Simulation summary

With r2SCAN meta-GGA, we obtain for YZr5In6 in Immm a net magnetization of 0.046 T and a spin polarization P at the Fermi energy of -5 %.